Simulation summary

Q: What does DFT (r2SCAN) give for triclinic AgPtF$_{6}$ (P$\bar{1}$) (calculated at 300 K)?
A: The κ$_{lat}$ is 1.7 W m⁻¹ K⁻¹, the κ$_{L}$ (isotopically pure) is 1.7 W m⁻¹ K⁻¹, the κ$_{lat}$ (grain size 100 nm) is 1.5 W m⁻¹ K⁻¹, the phonon thermal diffusivity is 0.68 mm²/s, the heat capacity at constant volume (C$_{v}$) is 2.54 MJ/(m³ K) and the heat-capacity-weighted anharmonic phonon linewidth as a percentage of frequency is 4.9.